Task: estimate the r2SCAN+rVV10 result for orthorhombic AgCuSn2Te4 (space group Fmm2, No. 42) (remark: metallic, and in good metals electrons carry most of the heat).
Answer: bulk-to-shear modulus ratio 2.40, longitudinal elastic wave velocity (v_l) 2.67 km s⁻¹, S-wave velocity V_S 1.38 km s⁻¹, Debye-averaged speed of sound 1.55 km s⁻¹, Debye temperature θ_D 147 K and minimum lattice contribution to the thermal conductivity 0.31 W/(m K)

Task: estimate the r2SCAN+rVV10 result for rhombohedral Ba3GdInS6 (space group R-3c, No. 167).
Answer: bulk-to-shear modulus ratio 1.76, longitudinal elastic wave velocity (v_l) 4.39 km s⁻¹, S-wave velocity V_S 2.50 km s⁻¹, Debye-averaged speed of sound 2.77 km s⁻¹, Debye temperature θ_D 277 K and minimum lattice contribution to the thermal conductivity 0.59 W/(m K)

Q: What does r2SCAN+U give for orthorhombic Zn3CoO4 (space group Pmn21, No. 31)?
A: The bulk-to-shear modulus ratio is 3.74, the longitudinal elastic wave velocity (v_l) is 6.02 km s⁻¹, the S-wave velocity V_S is 2.67 km s⁻¹, the Debye-averaged speed of sound is 3.02 km s⁻¹, the Debye temperature θ_D is 394 K and the minimum lattice contribution to the thermal conductivity is 1.2 W/(m K).

Task: estimate the r2SCAN+rVV10 result for orthorhombic Ba2BiAs (space group Cmcm, No. 63) (remark: metallic, and in good metals electrons carry most of the heat).
Answer: bulk-to-shear modulus ratio 2.11, longitudinal elastic wave velocity (v_l) 2.91 km s⁻¹, S-wave velocity V_S 1.56 km s⁻¹, Debye-averaged speed of sound 1.75 km s⁻¹, Debye temperature θ_D 156 K and minimum lattice contribution to the thermal conductivity 0.30 W/(m K)

Task: estimate the r2SCAN meta-GGA result for orthorhombic Ca7RhN6 (space group Ibam, No. 72).
Answer: bulk-to-shear modulus ratio 1.82, longitudinal elastic wave velocity (v_l) 6.68 km s⁻¹, S-wave velocity V_S 3.76 km s⁻¹, Debye-averaged speed of sound 4.18 km s⁻¹, Debye temperature θ_D 494 K and minimum lattice contribution to the thermal conductivity 1.2 W/(m K)

Task: estimate the r2SCAN meta-GGA result for TiCoNiGa (space group F-43m) (remark: metallic, and in good metals electrons carry most of the heat).
Answer: bulk-to-shear modulus ratio 1.84, longitudinal elastic wave velocity (v_l) 6.29 km s⁻¹, S-wave velocity V_S 3.53 km s⁻¹, Debye-averaged speed of sound 3.93 km s⁻¹, Debye temperature θ_D 505 K and minimum lattice contribution to the thermal conductivity 1.4 W/(m K)

Task: estimate the r2SCAN meta-GGA result for Ba8PtSi2O14 (space group C2/m).
Answer: bulk-to-shear modulus ratio 2.19, longitudinal elastic wave velocity (v_l) 4.61 km s⁻¹, S-wave velocity V_S 2.45 km s⁻¹, Debye-averaged speed of sound 2.74 km s⁻¹, Debye temperature θ_D 318 K and minimum lattice contribution to the thermal conductivity 0.80 W/(m K)

Q: What does r2SCAN meta-GGA give for rhombohedral SrCa2Mg2Ga2 (space group R-3m, No. 166) (remark: metallic, and in good metals electrons carry most of the heat)?
A: The bulk-to-shear modulus ratio is 1.27, the longitudinal elastic wave velocity (v_l) is 4.60 km s⁻¹, the S-wave velocity V_S is 2.86 km s⁻¹, the Debye-averaged speed of sound is 3.15 km s⁻¹, the Debye temperature θ_D is 307 K and the minimum lattice contribution to the thermal conductivity is 0.62 W/(m K).

Task: estimate the r2SCAN meta-GGA result for ScZn2In (space group P4/mmm) (remark: metallic, and in good metals electrons carry most of the heat).
Answer: bulk-to-shear modulus ratio 1.70, longitudinal elastic wave velocity (v_l) 4.64 km s⁻¹, S-wave velocity V_S 2.67 km s⁻¹, Debye-averaged speed of sound 2.96 km s⁻¹, Debye temperature θ_D 335 K and minimum lattice contribution to the thermal conductivity 0.80 W/(m K)

Task: estimate the r2SCAN meta-GGA result for orthorhombic Nb3ZnN (space group Cmcm, No. 63) (remark: metallic, and in good metals electrons carry most of the heat).
Answer: bulk-to-shear modulus ratio 2.15, longitudinal elastic wave velocity (v_l) 6.47 km s⁻¹, S-wave velocity V_S 3.47 km s⁻¹, Debye-averaged speed of sound 3.87 km s⁻¹, Debye temperature θ_D 473 K and minimum lattice contribution to the thermal conductivity 1.3 W/(m K)

Task: estimate the r2SCAN+rVV10 result for monoclinic Sr6SbP3 (space group P21/m, No. 11).
Answer: bulk-to-shear modulus ratio 1.92, longitudinal elastic wave velocity (v_l) 4.20 km s⁻¹, S-wave velocity V_S 2.33 km s⁻¹, Debye-averaged speed of sound 2.59 km s⁻¹, Debye temperature θ_D 238 K and minimum lattice contribution to the thermal conductivity 0.47 W/(m K)

Task: estimate the r2SCAN meta-GGA result for monoclinic NaPr2RuO6 (space group P21/c, No. 14).
Answer: bulk-to-shear modulus ratio 2.06, longitudinal elastic wave velocity (v_l) 5.65 km s⁻¹, S-wave velocity V_S 3.06 km s⁻¹, Debye-averaged speed of sound 3.42 km s⁻¹, Debye temperature θ_D 432 K and minimum lattice contribution to the thermal conductivity 1.2 W/(m K)